Computed values

Formula	Symmetry	Case	Functional	Remark	Result
beta-CaSiO3	P-1	native Si interstitial	r²SCAN with HSE06 band edges	-	emission FWHM at room temperature for electron capture in charge state +4 0.78 eV
t-ZrO2	-	Co interstitial	DD-RSH-CAM	further charges may be stable	300 K emission peak width (FWHM) for capture of a VBM hole by the +1 charge state 0.65 eV
NbLi3O4	P2/c	F-on-O substitution, Wyckoff position 4g (0.26, 0.14, 0.02)	r²SCAN with HSE06 band edges	-	300 K emission peak width (FWHM) for capture of a VBM hole by the 0 charge state 0.74 eV
4H-SiC	P6_3mc	As interstitial	r²SCAN with HSE06 band edges	further charges may be stable	emission FWHM at room temperature for electron capture in charge state +2 0.52 eV
ternary skutterudite Ge3Ir2S3	-	Ge vacancy, site (0.02, 0.18, 0.34), multiplicity 18, Wyckoff letter f	r²SCAN with HSE06 band edges	-	emission FWHM at room temperature for electron capture in charge state -1 0.20 eV
CsK2Ho(PO4)2	P-3m1	Mg on Ho's site	r²SCAN with HSE06 band edges	further charges may be stable	emission FWHM at room temperature for electron capture in charge state 0 0.79 eV
K2NiF4-type Ca2GeO4	I4/mmm	native O interstitial	r²SCAN with HSE06 band edges	further charges may be stable	300 K emission peak width (FWHM) for capture of a VBM hole by the -2 charge state 0.67 eV
AlIn3As4	P-43m	antisite As on the Al sublattice	r²SCAN+rVV10 with HSE06 band edges	-	emission FWHM at room temperature for electron capture in charge state +2 0.23 eV